First-principles data

When monoclinic Fe₂Sc₂Zr₃ (space group C2/m) is calculated with r2SCAN, the minimum zirconium–iron bond distance d_min is 2.63 Å and the minimum scandium–iron bond distance d_min is 2.69 Å.